{"compound": "B2 PdLu", "method": "MACE-MPA-0 (a learned potential that was trained on PBE), at its own relaxed structure and not DFT's", "unit cell volume [Å³]": 40.76, "number of atoms in the cell": 2, "volume per atom [Å³]": 20.38}
{"compound": "Ba2CoSi2O7", "space_group": "P-421m", "method": "r2SCAN+U", "conventional cell volume (Z = 2) [Å³]": 367.4}
{"compound": "Zn5Ge (zinc germanide)", "space_group": "C2/m", "method": "HSE06", "unit-cell volume [Å³]": 191.9, "number of formula units Z": 2, "volume per atom [Å³]": 15.99}
{"compound": "TiMoGe", "space_group": "P4/nmm", "method": "PET-OMAD-S (machine-learned potential)", "conventional cell volume (6 atoms) [Å³]": 90.55}
{"compound": "Pd-Ag-Cu-Sn compound PdAg3Cu2Sn2", "space_group": "Pm", "method": "PBEsol", "volume of the conventional unit cell (8 atoms) [Å³]": 130.7}
{"compound": "Cd2HgZnTe4 (cadmium mercury zinc telluride)", "space_group": "P3m1", "method": "r²SCAN", "unit cell volume [Å³]": 269.1, "number of atoms in the cell": 8}
{"compound": "Nb3V2Ge (niobium vanadium germanide)", "space_group": "Cmmm", "method": "r²SCAN", "unit-cell volume (12 atoms) [Å³]": 190.8, "volume per atom [Å³]": 15.90}
{"compound": "Ag2Cu", "space_group": "I4/mcm", "method": "rMS-RPBEl", "cell volume (12 atoms) [Å³]": 189.5}
{"compound": "Hg3ZnS4", "space_group": "Cm", "method": "r²SCAN", "conventional cell volume [Å³]": 387.8, "number of formula units Z": 2}
{"compound": "CaAsO3", "space_group": "Fm-3m", "method": "SevenNet-l3i5 (machine-learned potential)", "cell volume (Z = 8) [Å³]": 478.9, "volume per atom [Å³]": 11.97}
{"compound": "Hf7TiC4N16", "space_group": "P3m1", "method": "r2SCANh", "unit cell volume [Å³]": 339.4, "number of formula units Z": 1}
{"compound": "Ba2ScBiO6 (barium scandium bismuth oxide)", "space_group": "R-3", "method": "PBEsol", "unit-cell volume (hexagonal axes) [Å³]": 435.5, "number of atoms in the cell": 30, "volume per atom [Å³]": 14.52}
{"compound": "MnSb2S4", "space_group": "R-3m", "method": "r2SCAN+rVV10", "volume of the conventional unit cell (hexagonal axes) [Å³]": 468.9, "number of formula units Z": 3}
{"compound": "palmierite-type Nb2Ba3O8", "method": "r²SCAN", "unit cell volume (hexagonal axes) [Å³]": 679.8, "number of atoms in the cell": 39, "volume per atom [Å³]": 17.43}
{"compound": "Cs2RbVOF5", "space_group": "I4mm", "method": "PBEsol", "conventional cell volume [Å³]": 379.8, "number of formula units Z": 2, "volume per atom [Å³]": 18.99}
{"compound": "Hf2IrNi3", "space_group": "R-3m", "method": "PET-OMat-S (machine-learned potential)", "cell volume V (hexagonal axes) [Å³]": 261.0, "number of atoms in the cell": 18, "volume per atom [Å³]": 14.50}
{"compound": "In3Ga2Tl2P7 (indium gallium thallium phosphide)", "space_group": "R3m", "method": "PBEsol", "volume of the conventional unit cell (hexagonal axes) [Å³]": 1022, "number of formula units Z": 3}
{"compound": "ZrWSn2Se8 (zirconium tungsten tin selenide)", "space_group": "C2/m", "method": "r²SCAN", "volume of the unit cell (24 atoms) [Å³]": 641.2, "volume per atom [Å³]": 26.72}
{"compound": "larsenite (ZnPbSiO4)", "method": "r²SCAN", "unit cell volume (Z = 8) [Å³]": 791.8}
{"compound": "GeC7", "space_group": "P-43m", "method": "MACE-MPA-0 (machine-learned potential)", "unit-cell volume [Å³]": 56.72, "number of formula units Z": 1, "volume per atom [Å³]": 7.090}
{"compound": "GaAlNP", "space_group": "P1", "method": "rVV10", "volume of the unit cell [Å³]": 190.4, "number of atoms in the cell": 12}
{"compound": "CrTl", "space_group": "Fd-3m", "method": "HSE06", "unit cell volume [Å³]": 356.3, "number of atoms in the cell": 16}
{"compound": "La6Cu5GaAl18", "space_group": "P4mm", "method": "r²SCAN", "unit cell volume [Å³]": 592.5, "number of formula units Z": 1}
{"compound": "Zr2TiN3 (zirconium titanium nitride)", "space_group": "Immm", "method": "r2SCAN+rVV10", "volume of the unit cell [Å³]": 134.6, "number of formula units Z": 2}